* Zr$_{2}$LiN$_{3}$ [No. 63]: hybrid DFT (HSE06) calculated energy gap 1.35 eV
* Tl2CaMgBr6 [R-3]: r²SCAN+rVV10 ΔE$_{hull}$ 38 meV atom⁻¹, cohesion energy 3.33 eV atom⁻¹, density 5.09 g/cm³, DFT+SOC formation energy -1.527 eV atom⁻¹
* Te-Si-Se glass (17 at.% Si and 16 at.% Se, balance Te): r²SCAN with HSE06's shift (remark: a learned potential made the glass) refractive index n at λ = 1550 nm 3.738
* ZnPd$_{14}$Ni [No. 38]: r²SCAN + spin-orbit coupling spin magnetization μ₀M 0.26 T
* AgVO(AsO4) [C2/c]: r²SCAN+U ∂E$_{g}$/∂p -25.9 meV/GPa, calculated derivative of the band gap with respect to ln V 2.95 eV, calculated dE_g^dir/d ln V 2.89 eV, logarithmic volume derivative of the magnetic moment 0.12, modulus of hydrostatic compression 114 GPa
* Pd5SbP [P4/mmm]: DFT (r2SCAN) absorptive part ε$_{2}$ of the interband dielectric function averaged from 800 to 2500 nm 25
* (110)-oriented MgCu2-type Pd$_{2}$Ba surface, outermost layer half a plane of Pd, subsurface BaPd: DFT (r2SCAN) vacuum work function 2.97 eV
* ($\bar{1}$21)-oriented Ni$_{3}$CuO$_{6}$ surface [No. 2]: DFT (r2SCAN) surface energy σ 0.98 J/m^2
* AlPtTm [No. 62]: DFT (r2SCAN) unscreened plasma frequency 3.8 eV, root mean square electron velocity on the Fermi surface 0.51 ×10⁶ m/s, Allen–Dynes logarithmically averaged phonon energy 11 meV, λ-weighted rms phonon frequency √⟨ω²⟩ 17 meV, λ⟨ω²⟩ 100 meV², energy below which phonons contribute 50% of the EPC constant λ 11 meV
* Na2LiInBr2Cl4 [P1], +1.6% uniaxial strain along [100], other dimensions held: DFT-PBEsol ΔE vs. the undeformed cell 0.701 meV atom⁻¹, uniaxial stress (tension positive) 0.524 GPa
* SnPb$_{5}$Se$_{6}$ [No. 164], under biaxial strain of +3% in the (11$\bar{2}$0) plane, other dimensions fixed: SevenNet-0 (machine-learned potential) ΔE vs. the undeformed cell 14.63 meV atom⁻¹, mean in-plane stress σ$_{∥}$ (positive = tensile) 2.481 GPa
* Sn$_{2}$Lu$_{2}$O$_{7}$ [No. 227], Zr dopant on a Lu site (ZrLu): r²SCAN with HSE06 band edges PL band width W(300 K) for hole capture by the 0 state 0.62 eV
* HgMgSi$_{2}$As$_{4}$ [No. 82], Mn dopant on a Si site (MnSi): r²SCAN, against HSE06's band edges donor level below the CBM 1.14 eV, acceptor transition level relative to the valence band maximum 0.63 eV, ionization energy of the deepest defect level, measured from the nearer band edge 0.63 eV, defect emission peak energy 0.57 eV, classical energy barrier to non-radiative capture at the defect 0.30 eV
* GaSnS2 [I4/mcm]: DFT (r2SCAN) EFG tensor eigenvalue V$_{zz}$ for S 4.99 ×10²¹ V/m², electric field gradient asymmetry η at the sulfur nucleus 0.80, absolute value of eQV_zz/h at the sulfur nucleus 8.37 MHz, maximum sulfur nuclear quadrupole resonance (NQR) frequency 4.61 MHz
* Ca2Al(SO4)2ClF2·4H2O [I4/m], holes: HSE06 + spin-orbit coupling (remark: The holes are so heavy that they may hop rather than move in bands, which the calculation assumes) peak relaxation-time-normalized power factor at room temperature 1.2 ×10¹⁰ W/(m K² s), peak relaxation-time-normalized power factor at 600 K 1.1 ×10¹⁰ W/(m K² s), peak relaxation-time-normalized power factor at 900 K 0.88 ×10¹⁰ W/(m K² s)
* VNb$_{2}$Se$_{2}$S$_{4}$ [No. 156]: r²SCAN+rVV10 Nb 4d electron count per atom (filled states) 4.0, V 3d electron count per atom (filled states) 3.8, centroid of the occupied V 3d PDOS (E$_{F}$ = 0) -2.02 eV, Se 4p electron count per atom (filled states) 4.4, centroid of the occupied Se 4p PDOS (E$_{F}$ = 0) -2.84 eV, S 3p electron count per atom (filled states) 4.4
* Fe$_{10}$OF$_{19}$ [No. 38]: r²SCAN+U Fe 3d electron count per atom (filled states) 6.1, normalized first moment of the occupied Fe 3d projected density of states about the VBM -3.83 eV, O 2p electron count per atom (filled states) 5.2, normalized first moment of the occupied O 2p projected density of states about the VBM -3.91 eV, F 2p electron count per atom (filled states) 5.7, normalized first moment of the occupied F 2p projected density of states about the VBM -5.79 eV
* Mg$_{3}$Cs$_{4}$H$_{10}$ [No. 64], electron carriers: HSE06 + spin-orbit coupling peak relaxation-time-normalized power factor at room temperature with S at least 100 μV K⁻¹ in absolute value 7.1 ×10¹⁰ W/(m K² s)
* Pnma YScO3(110) on P63mc MoN(11-20): r²SCAN+rVV10 (remark: this method missed its lab check) out-of-plane ε$_{∞}$ of the film 4.36
* CaCrO$_{4}$(100)/MgF$_{2}$(100): r²SCAN+rVV10 interfacial work of separation 0.31 J/m^2, shortest film–substrate distance 2.09 angstrom, potential step due to the interface dipole -0.65 eV
* BaAgZnF7 [P21/c]: hybrid DFT (HSE06) calculated minimum vertical gap between the valence and conduction bands 2.72 eV
* Li2Cr2O7·2H2O [C2/c]: DFT (r2SCAN) strongest infrared line wavenumber 3549 cm⁻¹, absolute infrared intensity of the most intense band 1696 km/mol, total IR intensity 11049 km/mol, highest longitudinal-optic (LO) polar mode frequency 3572 cm⁻¹
* GaHgCsF$_{6}$ [No. 149]: DFT (r2SCAN) effective mass of electrons 0.79 m₀
* IrScSr$_{3}$O$_{6}$ [No. 167], p-type conduction: r²SCAN + spin-orbit coupling (remark: The holes are so heavy that they may hop rather than move in bands, which the calculation assumes) thermopower at 600 K for a doping level of 1e+18 cm⁻³ 804 uV/K, thermopower at 600 K for a doping level of 1e+19 cm⁻³ 605 uV/K, thermopower at 600 K for a doping level of 1e+20 cm⁻³ 406 uV/K, thermopower at 600 K for a doping level of 1e+21 cm⁻³ 202 uV/K
* InLa$_{3}$O$_{6}$ [No. 36], Ni dopant on an In site (NiIn): r²SCAN with HSE06 band edges double donor level (+/2+) above E$_{v}$ 0.62 eV, double donor level (+/2+) below E$_{c}$ 3.66 eV, double acceptor level (2-/-) above E$_{v}$ 3.35 eV, double acceptor level (2-/-) below E$_{c}$ 0.92 eV, triple acceptor level (3-/2-) above E$_{v}$ 4.23 eV
* PdCu$_{2}$O$_{4}$ [No. 2], 300 K: DFT (r2SCAN) lattice contribution to the thermal conductivity parallel to a 18 W/(m·K), phonon thermal conductivity along b 15 W/(m·K), lattice thermal conductivity κ$_{l}$ in the c direction 15 W/(m·K)
* (11$\bar{2}$0)-oriented ZnPdSr$_{2}$ surface [No. 160], film thickness 4.4 Å: DFT (LDA) (remark: doubtful: it includes the strain energy of another functional's geometry) surface energy σ 0.82 J/m^2
* TlAuSe [Pmma]: r²SCAN+rVV10 Tl 6s electron count per atom (filled states) 1.9, normalized first moment of the occupied Tl 6s projected density of states about the VBM -4.84 eV, Tl 6p electron count per atom (filled states) 1.1, Au 5d electron count per atom (filled states) 9.5, normalized first moment of the occupied Au 5d projected density of states about the VBM -3.87 eV, Se 4p electron count per atom (filled states) 4.5
* CoSe5 [P2/m]: DFT (r2SCAN) real part of the relative permittivity at 633 nm 7.5, Im(ε) at 633 nm 22
* GaKSe$_{2}$ [No. 140], at the lattice parameters of KGaPo$_{2}$: HISS lowest optical-branch frequency at the BZ center (negative for an imaginary mode) -50.74 cm⁻¹
* Cu$_{4}$La$_{2}$CaSi$_{4}$ [No. 71]: DFT (r2SCAN) mean net atomic charge of Ca from Bader analysis 1.41 e, mean net atomic charge of La from Bader analysis 1.52 e, mean net atomic charge of Cu from Bader analysis -0.45 e, mean net atomic charge of Si from Bader analysis -0.66 e
* RuCrNbTa [No. 216]: DFT (r2SCAN) interband contribution to ε$_{2}$ at 0.5 eV 25, interband contribution to ε$_{2}$ at 0.75 eV 53, interband contribution to ε$_{2}$ at 1 eV 31, interband contribution to ε$_{2}$ at 1.25 eV 40, interband contribution to ε$_{2}$ at 1.5 eV 51, interband contribution to ε$_{2}$ at 2 eV 46